Computed values

formula & symmetry & case & functional & remark & cleaving energy [J m-2] \\
\hline
Ta$_3$VSe$_8$ & C2/m & sheet, 2-layer slab & PBE+D3(BJ) & - & 0.56 \\
3R-MoSSe & - & sheet, 2-layer slab & PET-OMAD-S+D3(BJ) (machine-learned potential) & - & 0.95 \\
TiSn2S6 & C2/m & sheet, 1 layer & PET-MAD-S 1.6+D3(BJ) (machine-learned potential) & - & 0.34 \\
Hf$_2$ZrSe$_6$ & P$\bar{3}$1m & sheet, 3-layer slab & SevenNet-l3i5+D3(BJ) (machine-learned potential) & - & 0.45 \\
1T-NbSe$_2$ & - & sheet, 4-layer slab & PBE+D3(BJ) & - & 0.64 \\
Sb$_2$STe$_2$ & R3m & sheet, 1-layer-thick film & PET-MAD-S 1.6+D3(BJ) (machine-learned potential) & - & 0.40 \\
ordered HfSe$_{0.75}$S$_{1.25}$ & Cm & sheet, 1-layer-thick film & PBE+D3(BJ) & - & 0.41 \\
PbSnS$_2$ & Amm2 & sheet, 1-layer-thick film & r2SCAN+rVV10 & - & 0.52 \\
Mo$_3$S$_5$Se & Cm & sheet, 1-layer-thick film & PET-OMat-S+D3(BJ) (machine-learned potential) & - & 0.50 \\
2H-TaS2 & P63/mmc & sheet, 1 layer & PBE+D3(BJ) & - & 0.56 \\
Zn2PBr & R3m & sheet, 2 layers & PBE+D3(BJ) & - & 0.31 \\
PdPtSTe & R3m & sheet, 1-layer-thick film & rev-vdW-DF2 & - & 0.71 \\
ordered Sc$_2$Se$_{1.5}$Te$_{1.5}$ & P2/m & sheet, 1-layer-thick film & PBE+D3(BJ) & - & 0.41 \\
CdI2-type FeBr$_2$ & P$\bar{3}$m1 & sheet, 4-layer slab & r2SCAN+rVV10 & - & 0.24 \\
α-SnSe & - & sheet, 1-layer-thick film & optB88-vdW & doubtful & 0.45 \\
LiBiCl$_4$ & C2/m & sheet, 2-layer slab & SevenNet-l3i5+D3(BJ) (machine-learned potential) & - & 0.17 \\
As$_2$Se$_3$ & R$\bar{3}$m & sheet, 1-layer-thick film & PBE+D3 & - & 0.34 \\
graphite (C) & P63/mmc & sheet, 3 layers & DFT-LDA & - & 0.14 \\
InTe & R3m & sheet, 2-layer slab & vdW-DF & - & 0.22 \\
PtSiSe2TeS & Cm, No. 8 & freestanding sheet, 2 layers & PBE+D3(BJ) & - & 0.52 \\
SnBiSbTe$_4$ & R3m & sheet, 1-layer-thick film & DFT-LDA & - & 0.31 \\
orthorhombic SiP2 & Pbam & sheet, 1 layer & r2SCAN+D3(BJ) & - & 0.33 \\
ordered BiSbSe$_{0.5}$Te$_{2.5}$ & C2/m & sheet, 2-layer slab & PBE+D3(BJ) & - & 0.46 \\
ordered W$_{0.5}$Mo$_{0.5}$Se$_2$ & C2/m & sheet, 2-layer slab & PET-OMat-S+D3(BJ) (machine-learned potential) & - & 0.57 \\
6H-CdI$_2$ & P3m1 & sheet, 4-layer slab & PET-OMAD-S+D3(BJ) (machine-learned potential) & - & 0.37 \\
romarchite (SnO) & - & sheet, 2-layer slab & rev-vdW-DF2 & - & 0.42 \\
HfNBr & Pmmn & sheet, 2-layer slab & PET-OMAD-S+D3(BJ) (machine-learned potential) & - & 0.41 \\
HfSSe & P-3m1 & sheet, 2 layers & PBE+D3(BJ) & - & 0.44 \\
PbSiAs$_2$ & R3m & sheet, 1-layer-thick film & SevenNet-0+D3(BJ) (machine-learned potential) & - & 0.36 \\
ordered In$_{0.5}$Ga$_{0.5}$S & R3m & sheet, 4-layer slab & SevenNet-l3i5+D3(BJ) (machine-learned potential) & - & 0.27 \\
BiSbSeTe$_2$ & R3m & sheet, 1-layer-thick film & PBE+D3(BJ) & - & 0.44 \\
ordered In$_{0.5}$Ga$_{0.5}$Se & R3m & sheet, 3-layer slab & PET-MAD-S 1.6+D3(BJ) (machine-learned potential) & - & 0.29 \\